Within r²SCAN, Be2AuRu (space group P4/mmm) is found to have a unit-cell volume of 46.64 Å³ and a number of atoms in the cell of 4.

Within GGA-PBEsol, WC-type VN (space group P-6m2) is found to have a unit-cell volume of 16.71 Å³ and a number of formula units Z of 1.